First-principles data

Al₃CuP₂Se₂ (001) in P-4m2, top layer half a plane of Cu, then Se, from the bulk band edges by HSE06 → surface EA 3.5 eV
NbO₄Rh (110) in I4₁md, 11.9 Å slab by r²SCAN → surface EA 5.9 eV
skutterudite Co₂Ge₃S₃ (10-11) in R-3, top layer Ge₂S₂, then GeS₂, from the bulk band edges by r²SCAN → surface EA 4.2 eV
Pb2SnS3 in Immm, (100) surface, 8.3 Å film by r²SCAN → surface EA 3.2 eV
Cu2HgSiSe2Te2 in Fmm2, (110) surface, 5.9 Å film by HISS (remark: doubtful: this k-mesh is coarse for a metal) → surface EA 5.1 eV
BiHf₂InPd₂ (001) in I-42d, top layer half a plane of Pd, then Hf₂InBi, from the bulk band edges by r²SCAN → surface EA 3.8 eV
Al₄InSb₅ (010) in Imm2, top layer AlSb, then AlSb, AlSb and AlSb, from the bulk band edges by r²SCAN+rVV10 → surface EA 3.6 eV
barium orthothiosilicate (001) in Pnma, top layer Ba, then 2 S, BaS₂, Si, Si and BaS, from the bulk band edges by HSE06 → surface EA 1.0 eV
Lu2MoO6 in I-42m, (101) surface, 7.7 Å film by HISS → surface EA 2.6 eV
B in Pnnm, (010) surface, ending in B (out of 3 B) over 2 B (out of 3 B), 2 B, 2 B, 2 B, 2 B, 3 B, 3 B and 2 B, from the bulk band edges by HSE06 → surface EA 4.1 eV
ScBi4SbTe9 in Cm, sheet, 1 layer by rVV10 (remark: doubtful) → surface EA 4.6 eV
C₄H₈Li₂O₈ (012) in P-1, top layer CHO₂, then LiC₂H₃O, from the bulk band edges by HSE06 → surface EA 1.7 eV
Pb₂SeTe (100) in I4₁/amd, 9.4 Å slab by HISS+SOC → surface EA 4.4 eV
wurtzite cadmium(II) selenide (10-10) in P6₃mc, 3.7 Å slab by r²SCAN+D4 → surface EA 3.7 eV [experimental value: CdSe (wurtzite, P63mc): surface electron affinity 4.95 eV (300 K)]
BaCa₂O₈V₂ (01-15) in R-3, top layer O, then O and O, from the bulk band edges by r²SCAN → surface EA 3.3 eV
CdO in P63/mmc, (0001) surface, 11.8 Å film by HSE12 (remark: doubtful: this k-mesh is coarse for a metal) → surface EA 4.2 eV